Computed values

crystal  space group  method  density of states at the Fermi level [per eV per atom]
VNi6Zn5  Cmmm  r2SCAN  0.57
PuPt  Cmcm, No. 63  r2SCAN  0.85
ScZr2Pd2  P4/mbm, No. 127  r2SCAN  0.90
Zr4IrZn3  Pmmm  r2SCAN  0.54
NiPtGa  P63/mmc, No. 194  r2SCAN  0.30
Y2RuPdC  P4/mmm  r2SCAN  0.51
TiRu6Si5  Cmmm  r2SCAN  0.097
Ca3AuSi2  P21/c, No. 14  r2SCAN  0.34
CrNi2Zn  P4/mmm, No. 123  r2SCAN  0.68
Ti5AuIn4  P4/mmm, No. 123  r2SCAN  0.58
Y2Ni3Al  P63/mmc, No. 194  r2SCAN  0.72
Y5AsSe5  C2/m, No. 12  r2SCAN+rVV10  0.28
Pd3In2Ga2  Immm, No. 71  r2SCAN  0.31
MnCrBr6  C2/m, No. 12  r2SCAN+U+rVV10  0.51
MgPd5Zn6  Immm  r2SCAN  0.35
Nb2V3Si4  P21/c, No. 14  r2SCAN  0.69
MgPt9Al2  P4/mmm, No. 123  r2SCAN  0.73
Pd5Au4Al4  I4/m, No. 87  r2SCAN  0.27
Pd2CuZn5  I4/mmm  r2SCAN  0.28
Rh2NiGa  Fm-3m, No. 225  r2SCAN  0.84
TiNbCu4  Immm, No. 71  r2SCAN  0.40
Ti2FeRh  P4/mmm, No. 123  r2SCAN  0.65
BaPd2PtIn4  R-3m, No. 166  r2SCAN  0.35
LaPd2Al  P63/mmc, No. 194  r2SCAN  0.51
Nb5Mo4Co  P4/mmm, No. 123  r2SCAN  0.66
Ta3Mn2  P4/mmm, No. 123  r2SCAN  0.34
ZrCu2Zn3  P63/mmc, No. 194  r2SCAN  0.38
Fe4CoGa  P4/mmm, No. 123  r2SCAN  0.54
Mg4Rh7P6  Im-3m, No. 229  r2SCAN  0.26
Ba2Mn5Ge4  C2/m, No. 12  r2SCAN  0.36
La2AuSb  Cmcm, No. 63  r2SCAN+rVV10  0.64
YPO  Pnma, No. 62  r2SCAN  0.002